Calculations on ordered In0.5Ga0.5N (P3m1) with PBE yield a unit-cell volume of 55.63 Å³ and a number of atoms in the cell of 4.
Calculations on Hf2PtPd (Amm2) with HISS yield a unit cell volume of 148.1 Å³ and a number of atoms in the cell of 8.
Calculations on lead bismuth telluride (PbBiTe4) (P-3m1) with r2SCAN yield a volume of the unit cell (12 atoms) of 424.7 Å³.
With OFR2, we obtain for the Ce-Ir-Ga compound CeIrGa3 (Fmm2) a unit cell volume of 370.7 Å³ and a number of atoms in the cell of 20.
Calculations on Ag2Hg2SiSe3S2 (Cc) with r2SCAN yield a unit cell volume of 1004 Å³ and a number of formula units Z of 4.
With LDA, we obtain for TiPtSe3Te (P3m1) a unit cell volume (Z = 1) of 127.0 Å³.
With r2SCAN, we obtain for rhodium lead antimonide (Rh3Pb2Sb) (P6/mmm) a unit cell volume of 122.8 Å³ and a number of formula units Z of 1.
With HSE06, we obtain for MgZr3Ir2NiAl2 (Amm2) (remark: doubtful: it relaxed to a cell whose proportions differ from the given one's by over 8%) a unit cell volume (18 atoms) of 308.0 Å³.
Calculations on scandium tantalum oxide (Sc3TaO) (Pm-3m) with r2SCAN yield a volume of the conventional unit cell of 86.33 Å³ and a number of atoms in the cell of 5.
With PBEsol, we obtain for molybdenum silicide (Mo2Si) (I4/mcm) a cell volume V (12 atoms) of 170.9 Å³.
Calculations on lithium barium lanthanum sulfide (LiBaLaS3) (Pnma) with r2SCAN+rVV10 yield a conventional cell volume (24 atoms) of 575.3 Å³ and a volume per atom of 23.97 Å³.
With PBE, we obtain for hexagonal Rb3Sb (P63/mmc) a cell volume (Z = 2) of 406.8 Å³.